hybrid DFT (HSE06) gives tetragonal AlRuW2 (I4/mmm) a unit-cell volume of 117.9 Å³ and a number of atoms in the cell of 8. DFT-PBEsol gives orthorhombic GaAl3Mo4Zr4 (Amm2) a volume of the unit cell of 424.5 Å³ and a number of formula units Z of 2. DFT (r2SCAN) gives tetragonal Ag3Os4Er7 (P4/mmm) a conventional cell volume (14 atoms) of 289.1 Å³. PET-OMat-S+D3(BJ) (machine-learned potential) gives rhombohedral Cd2SeTe (R3m) a unit-cell volume (hexagonal axes) of 379.7 Å³ and a number of formula units Z of 3. DFT (r2SCAN) predicts that YTiSe (P4/nmm) has a volume of the unit cell of 136.3 Å³, a number of formula units Z of 2 and a volume per atom of 22.71 Å³. MACE-MPA-0 (machine-learned potential) predicts that α-quartz silicon(IV) oxide (P3_221) has a cell volume of 120.4 Å³, a number of atoms in the cell of 9 and a volume per atom of 13.37 Å³. PBE+U gives cubic lead(II) zirconate a unit cell volume of 73.42 Å³ and a number of formula units Z of 1. DFT-PBEsol predicts that orthorhombic SnBa (Cmcm) has a unit cell volume (8 atoms) of 304.8 Å³. DFT-PBE gives PdNi3Ge2Si2 (Pm) a unit cell volume of 109.6 Å³ and a number of formula units Z of 1. PET-OMAD-S (machine-learned potential) predicts that tetragonal Al4Ba (I4/mmm) has a cell volume (Z = 2) of 229.4 Å³ and a volume per atom of 22.94 Å³. DFT (r2SCAN) predicts that CaCH2O3Cl (C2/m) has a volume of the unit cell (32 atoms) of 376.0 Å³. DFT-PBEsol predicts that tetragonal Bi2Mn2Ba (I4/mmm) has a volume of the conventional unit cell of 272.6 Å³ and a number of formula units Z of 2. DFT (r2SCAN) predicts that Ti5TaRu4 (P4/mmm) has a unit-cell volume (10 atoms) of 150.0 Å³ and a volume per atom of 15.00 Å³. HISS+SOC predicts that rhombohedral BiTl2CsF6 (R3) has a unit cell volume (hexagonal axes, Z = 3) of 688.5 Å³. DFT (r2SCAN) gives triclinic Ag23NaS8F8 (P1) a conventional cell volume of 708.8 Å³, a number of formula units Z of 1 and a volume per atom of 17.72 Å³. DFT-PBEsol predicts that orthorhombic NiMg2SO3 (Amm2) has a unit cell volume of 154.7 Å³, a number of atoms in the cell of 14 and a volume per atom of 11.05 Å³. DFT (r2SCAN) gives orthorhombic IrPS (Pmn2_1) a cell volume of 93.90 Å³, a number of formula units Z of 2 and a volume per atom of 15.65 Å³. DFT (r2SCAN) predicts that orthorhombic CuSrF4 (Cmc2_1) has a volume of the unit cell of 327.1 Å³, a number of atoms in the cell of 24 and a volume per atom of 13.63 Å³. DFT-PBEsol predicts that CrPd2Au (P4/mmm) has a volume of the conventional unit cell (4 atoms) of 59.30 Å³. DFT (r2SCAN) gives trigonal Rh3K2S6 (P-31m) a cell volume V (Z = 1) of 239.0 Å³. DFT-PBE predicts that orthorhombic CuY2KS4 (Cmcm) has a cell volume (Z = 4) of 737.0 Å³. SG4 predicts that orthorhombic Ge7C (Amm2) has a volume of the unit cell of 315.2 Å³, a number of atoms in the cell of 16 and a volume per atom of 19.70 Å³. DFT (r2SCAN) predicts that LaAu5Si2 (Immm) has a unit cell volume (Z = 2) of 310.2 Å³ and a volume per atom of 19.39 Å³. PET-OMat-S+D3(BJ) (machine-learned potential) gives ideal beta-cristobalite germanium(IV) oxide a volume of the unit cell of 506.3 Å³, a number of atoms in the cell of 24 and a volume per atom of 21.09 Å³. PET-OMat-S (machine-learned potential) predicts that alpha-lithium aluminium oxide has a cell volume V (hexagonal axes) of 99.08 Å³, a number of atoms in the cell of 12 and a volume per atom of 8.257 Å³. DFT (r2SCAN) gives IrSbTe (P21/c) a unit cell volume of 278.8 Å³ and a number of formula units Z of 4. DFT (r2SCAN) gives hexagonal cobalt monogermanide (P-62m) a volume of the unit cell of 81.00 Å³ and a number of formula units Z of 3. PET-OMat-S (machine-learned potential) gives tetragonal ZrBaP2 (P4/nmm) a volume of the conventional unit cell (8 atoms) of 231.9 Å³. r2SCAN+rVV10 predicts that rhombohedral OsSBr9 (R3) has a unit-cell volume (hexagonal axes) of 1115 Å³ and a number of atoms in the cell of 33. r2SCAN+rVV10 predicts that KPdInCl6 (P312) has a conventional cell volume (9 atoms) of 248.3 Å³. DFT-PBE gives orthorhombic Ni2Ta2SiP (Pmc2_1) a conventional cell volume of 159.1 Å³, a number of atoms in the cell of 12 and a volume per atom of 13.26 Å³. SevenNet-0 (machine-learned potential) gives tetragonal AlGaAg2O4 (I-4) a cell volume (16 atoms) of 217.2 Å³.